Computed values

At the r2SCAN with HSE06 band edges level, Ti on Ta's site in AlTaO4 (space group Pbcn) (remark: further charges may be stable) shows a transition level above valence band (0/-1) of 1.08 eV, a transition level below conduction band (0/-1) of 3.88 eV, a transition level above valence band (-1/-2) of 4.58 eV and a transition level below conduction band (-1/-2) of 0.38 eV.
According to r2SCAN+rVV10 with HSE06 band edges, magnesium incorporated on the gallium sublattice in chalcopyrite copper gallium telluride (space group I-42d, tetragonal) has a transition level above valence band (0/-1) of 0.03 eV.
At the HSE06 hybrid DFT level, a germanium interstitial in cubic magnesium germanide (remark: further charges may be stable) shows a transition level above valence band (+2/+1) of 0.48 eV, a transition level below conduction band (+2/+1) of 0.04 eV, a transition level above valence band (+1/0) of 0.51 eV and a transition level below conduction band (+1/0) of 0.00 eV.
At the HSE06 hybrid DFT level, Br on Se's site in wurtzite ZnSe (space group P63mc) shows a transition level above valence band (+1/0) of 2.43 eV and a transition level below conduction band (+1/0) of 0.02 eV.
At the r2SCAN with HSE06 band edges level, interstitial Y in YSc3O6 (space group Ia-3) shows a transition level above valence band (0/-1) of 5.16 eV and a transition level below conduction band (0/-1) of 0.25 eV.
According to HSE06 hybrid DFT, niobium incorporated on the titanium sublattice in Ca3Ti2O7 (space group Cmc21, orthorhombic) (remark: further charges may be stable) has a transition level above valence band (+1/0) of 4.06 eV and a transition level below conduction band (+1/0) of 0.00 eV.
According to r2SCAN with HSE06 band edges, interstitial hydrogen in magnesium boron nitride (space group P63/mmc, hexagonal) has a transition level above valence band (+1/-1) of 2.15 eV and a transition level below conduction band (+1/-1) of 0.38 eV.
According to r2SCAN+rVV10 with HSE06 band edges, Ge on Sb's site in GeSb2Te4 (space group R3m) (site 3a at 0 0 0.24) (remark: Its formation energy is below zero at every Fermi level, so either the crystal takes up this defect in bulk, or a competing phase that would limit it isn't listed) has a transition level above valence band (0/-1) of 0.00 eV and a transition level below conduction band (0/-1) of 0.40 eV.
At the HSE06 hybrid DFT level, a vacant selenium site in Cu2MgSiTeSe3 (space group Cm, monoclinic) (site 2a at 0.89 0 0.74) (remark: further charges may be stable) shows a transition level above valence band (+2/0) of 0.19 eV and a transition level below conduction band (+2/0) of 1.59 eV.
According to HSE06 hybrid DFT, antisite gallium on the silicon sublattice in SrGa2Si2O8 (space group P21/c, monoclinic) (site 4e at 0.06 0.08 0.74) (remark: further charges may be stable) has a transition level above valence band (0/-1) of 1.32 eV and a transition level below conduction band (0/-1) of 4.65 eV.
At the HSE06 hybrid DFT level, a vacant zinc site in CsErZnSe3 (space group Cmcm, orthorhombic) (remark: 4f levels left out) shows a transition level above valence band (+2/0) of 0.27 eV, a transition level below conduction band (+2/0) of 2.78 eV, a transition level above valence band (0/-2) of 0.93 eV and a transition level below conduction band (0/-2) of 2.12 eV.
According to HSE06 hybrid DFT, an aluminum interstitial in Sr3Al2P4 (space group C2/c, monoclinic) has a transition level above valence band (0/-1) of 1.90 eV and a transition level below conduction band (0/-1) of 0.08 eV.